Computed values

[r²SCAN+rVV10] Rb4Mg3SnCl12 (Im-3m): unit cell volume (Z = 2) = 1069 Å³